Simulation summary

formula; space group; case; theory; remark; energy of the cheapest swap of two unlike atoms [eV]
Co2Ni5Si; P4/mmm; elements: metals; r²SCAN; -; 0.15
Ti₂Cr₂O₇; #2; -; r²SCAN+U; -; -0.06
Bi₂Sr₄O; #107; elements: metals; r²SCAN+rVV10; -; 7.22
CuLaTeSe; #14; elements: metals; r²SCAN+rVV10; another defect is cheaper; 2.58